Sr2YAlAg2Se6 in Cm / DFT (PBEsol) / directionally averaged hole effective mass (harmonic mean): 0.288 m_0 / VRH shear modulus G: 26.88 GPa / aggregate Young's modulus Y (VRH): 69.75 GPa / Hill-averaged Poisson ratio: 0.297 / longitudinal wave speed c_L in a polycrystal: 4.040 km/s
potassium lithium zinc oxide KLiZn3O4 in Cm, +0.5% biaxial strain in the (001) plane / DFT (PBEsol) / directionally averaged hole effective mass (harmonic mean): 1.014 m_0 / strain energy E_s: 0.201 meV per atom / average of the two in-plane principal stresses (tension taken as positive): 0.613 GPa
BaAlGaO4 in P1 / vdW-DF3-opt2 (remark: doubtful) / directionally averaged hole effective mass (harmonic mean): 4.697 m_0
Cd2HgSTe2 in Imm2 / TASK / directionally averaged hole effective mass (harmonic mean): 0.233 m_0
Pb3Sn2Se4Te in R3m / HISS / directionally averaged hole effective mass (harmonic mean): 0.128 m_0
α-krypton(II) fluoride, at 1 GPa / HSE06+D3 (remark: doubtful) / directionally averaged hole effective mass (harmonic mean): 3.148 m_0
YbFCl in P4/nmm, at 3 GPa / TASK (remark: doubtful) / directionally averaged hole effective mass (harmonic mean): 1.426 m_0
ordered Sr3As1.5P0.5 in Cm / DFT (PBEsol) / directionally averaged hole effective mass (harmonic mean): 0.283 m_0
SrMgO4 in C2 / MVS / directionally averaged hole effective mass (harmonic mean): 1.809 m_0
AlSiTaO6 in P42nm / mBJ / directionally averaged hole effective mass (harmonic mean): 2.012 m_0
zinc gallium oxide (ZnGa2O4) in Cmcm / DFT (PBEsol) / directionally averaged hole effective mass (harmonic mean): 1.387 m_0 / median optical transition energy E_med: 8.599 eV
sodium barium lanthanum bromide NaBaLaBr6 in P3, -1% biaxial strain in the (0001) plane / hybrid DFT (HSE06) (remark: doubtful) / directionally averaged hole effective mass (harmonic mean): 0.856 m_0